Computed values

* NpLa2NaO6 (space group #14): r2SCAN+U electrons per atom (filled shells, Np 5f) 3.6, band centre from the valence band top (filled shells, Np 5f) -1.64 eV, electrons per atom (filled shells, O 2p) 4.7, band centre from the valence band top (filled shells, O 2p) -2.94 eV
* florenskyite (FeTiP), (210) face, P termination above Ti: r2SCAN outer atoms move out from slab middle (P) 0.05 Å